Computed values

formula & space group & method & result \\
\hline
tetragonal Ba4La2AlInO2 & I4/mmm & GGA-PBEsol & cell volume 577.2 Å³; number of atoms in the cell 20; volume per atom 28.86 Å³ \\
chalcopyrite magnesium silicon phosphide & I-42d & r²SCAN & volume of the conventional unit cell (Z = 4) 332.4 Å³ \\
monoclinic ScInN2 & C2/m & DFT-LDA & volume of the unit cell (16 atoms) 185.9 Å³ \\
tetragonal Rb4Au2O & I4/mmm & r²SCAN & cell volume V 524.3 Å³; number of formula units Z 2 \\
trigonal BaMgO2 & P3121 & GGA-PBEsol & unit-cell volume (Z = 3) 200.5 Å³ \\
orthorhombic Li2HgSiO4 & Pmn21 & r²SCAN & unit cell volume 178.6 Å³; number of formula units Z 2; volume per atom 11.16 Å³ \\
tetragonal Fe5Pt3Ni2 & P4/mmm & GGA-PBEsol & conventional cell volume 124.4 Å³; number of formula units Z 1 \\
monoclinic Co2GeSi & P21/m & MACE-MPA-0 (machine-learned potential) & cell volume V 99.08 Å³; number of formula units Z 2 \\
orthorhombic CsMnCrF6 & Imma & PBE+U & unit cell volume 620.3 Å³; number of atoms in the cell 36; volume per atom 17.23 Å³ \\
orthorhombic Zr3Ti4N7 & Immm & GGA-PBE & volume of the conventional unit cell (28 atoms) 301.4 Å³; volume per atom 10.76 Å³ \\
tetragonal W2IrRu & P4/mmm & r²SCAN & unit cell volume 59.24 Å³; number of formula units Z 1 \\
trigonal GaAlAsBi & P3m1 & r²SCAN & unit cell volume (8 atoms) 218.2 Å³ \\